Computed values

With r²SCAN, we obtain for Zr2IrGa2 (P4/mnc) a bulk modulus B of 146 GPa.